Simulation summary

r2SCAN+rVV10 and HSE06 gives C10H10Br4MnN2 (space group C2/c, no. 15) an electronic permittivity of 3.49, an ionic permittivity of 2.84, a refractive index of 1.87, a birefringence of 0.246, a reflectance below the gap of 0.092 and an electronic polarisability of 35.8 Å³ per formula unit.
HSE predicts that YSrF5 (space group C2/c, no. 15) has an electronic permittivity of 2.30, a refractive index of 1.52, a birefringence of 0.021, a reflectance below the gap of 0.042 and an electronic polarisability of 6.86 Å³ per formula unit.
HSE predicts that Nb2CuO6 (space group P-1, no. 2) has an electronic permittivity of 4.45, a refractive index of 2.11, a birefringence of 0.256, a reflectance below the gap of 0.127 and an electronic polarisability of 14.3 Å³ per formula unit.
HSE predicts that MoK3F6 (space group Fm-3m, no. 225) has an electronic permittivity of 1.98, a refractive index of 1.41, a birefringence of 0.000, a reflectance below the gap of 0.029 and an electronic polarisability of 10.8 Å³ per formula unit.
HSE predicts that RbSbS2 (space group P-1, no. 2) has an electronic permittivity of 5.03, a refractive index of 2.24, a birefringence of 0.562, a reflectance below the gap of 0.147 and an electronic polarisability of 16.0 Å³ per formula unit.
r²SCAN predicts that MgB2C2 (space group Cmce, no. 64) has an electronic permittivity of 8.38, an ionic permittivity of 4.39, a refractive index of 2.90, a birefringence of 0.740, a reflectance below the gap of 0.237 and an electronic polarisability of 8.07 Å³ per formula unit.
r2SCAN+U and HSE06 predicts that Hg2Ni2SF6 (space group Fd-3m) (remark: has imaginary modes) has an electronic permittivity of 3.38, a refractive index of 1.84, a birefringence of 0.000, a reflectance below the gap of 0.087, an electronic polarisability of 16.3 Å³ per formula unit and a highest polar longitudinal frequency of 430 cm-1.
r2SCAN and r2SCAN+rVV10 predicts that ZnErCsTe3 (space group Cmcm, no. 63) has an electronic permittivity of 6.10, an ionic permittivity of 5.23, a refractive index of 2.47, a birefringence of 0.412, a reflectance below the gap of 0.179 and an electronic polarisability of 31.6 Å³ per formula unit.
HSE predicts that Nb3BiO9 (space group Pc, no. 7) has an electronic permittivity of 5.12, a lowest optical vibration at Γ of 50 cm⁻¹ and a highest vibration at Γ, with the longitudinal shift of 976 cm⁻¹.
r²SCAN gives Mg2SrF6 (space group P-31m, no. 162) an electronic permittivity of 1.96, an ionic permittivity of 4.04, a refractive index of 1.40, a birefringence of 0.000, a reflectance below the gap of 0.028 and an electronic polarisability of 7.07 Å³ per formula unit.
r²SCAN gives Pr(HCO2)3 (space group R3m) an electronic permittivity of 2.91, an ionic permittivity of 3.79, a refractive index of 1.71, a birefringence of 0.015, a reflectance below the gap of 0.068 and an electronic polarisability of 12.5 Å³ per formula unit.
HSE gives WInYO6 (space group P42nm, no. 102) an electronic permittivity of 4.37, a refractive index of 2.09, a birefringence of 0.082, a reflectance below the gap of 0.124 and an electronic polarisability of 14.7 Å³ per formula unit.
HSE predicts that Ba3SnO4 (space group Pmn21) has an electronic permittivity of 4.34, a refractive index of 2.08, a birefringence of 0.120, a reflectance below the gap of 0.123 and an electronic polarisability of 20.4 Å³ per formula unit.
HSE predicts that LiEu2CN2Br3 (space group Fd-3m, no. 227) has an electronic permittivity of 3.69, a refractive index of 1.92, a birefringence of 0.000, a reflectance below the gap of 0.099 and an electronic polarisability of 21.5 Å³ per formula unit.
HSE predicts that Sr6BP5O20 (space group I-4c2, no. 120) has an electronic permittivity of 2.54, a refractive index of 1.59, a birefringence of 0.001, a reflectance below the gap of 0.052 and an electronic polarisability of 36.8 Å³ per formula unit.
PBEsol+U predicts that Cu3Sr2O5 (space group Cmmm, no. 65) has an electronic permittivity of 8.22, an ionic permittivity of 6.49, a refractive index of 2.87, a birefringence of 1.511, a reflectance below the gap of 0.233 and an electronic polarisability of 22.0 Å³ per formula unit.
r²SCAN gives YSeO3F (space group P21/m, no. 11) an electronic permittivity of 2.81, an ionic permittivity of 4.93, a refractive index of 1.68, a birefringence of 0.220, a reflectance below the gap of 0.064 and an electronic polarisability of 9.03 Å³ per formula unit.
HSE gives CsMnCl3·2H2O (space group Pcca, no. 54) an electronic permittivity of 2.62, a refractive index of 1.62, a birefringence of 0.080, a reflectance below the gap of 0.056 and an electronic polarisability of 15.9 Å³ per formula unit.
HSE gives BaSrTiSe4 (space group P21/m) an electronic permittivity of 5.41, a refractive index of 2.33, a birefringence of 0.084, a reflectance below the gap of 0.159 and an electronic polarisability of 29.7 Å³ per formula unit.
r²SCAN gives Sc3YO6 (space group Ia-3, no. 206) an electronic permittivity of 4.15, an ionic permittivity of 12.9, a refractive index of 2.04, a birefringence of 0.000, a reflectance below the gap of 0.117 and an electronic polarisability of 15.4 Å³ per formula unit.
RPBE predicts that orthorhombic Sb2Se3 (remark: it relaxed far from the starting structure) has an electronic permittivity of 9.09. In the lab, it shows an electronic permittivity of 13.7 (along a, 300 K, infrared reflectance).
r2SCAN and r2SCAN+rVV10 predicts that Y2CaTe4 (space group P2/m, no. 10) has an electronic permittivity of 7.30, an ionic permittivity of 7.11, a refractive index of 2.70, a birefringence of 0.284, a reflectance below the gap of 0.211 and an electronic polarisability of 38.7 Å³ per formula unit.
r²SCAN predicts that PdLaSbO6 (space group P312, no. 149) has an electronic permittivity of 4.96, an ionic permittivity of 9.52, a refractive index of 2.23, a birefringence of 0.269, a reflectance below the gap of 0.145 and an electronic polarisability of 16.9 Å³ per formula unit.
r2SCAN and r2SCAN+rVV10 predicts that MgBi2F12 (space group P-1, no. 2) has an electronic permittivity of 2.45, an ionic permittivity of 3.22, a refractive index of 1.57, a birefringence of 0.009, a reflectance below the gap of 0.049 and an electronic polarisability of 15.4 Å³ per formula unit.